{"compound": "Sn4Ag8La", "space_group": "I4/mcm", "method": "DFT (r2SCAN)", "unit cell volume [Å³]": 1125, "number of atoms in the cell": 52}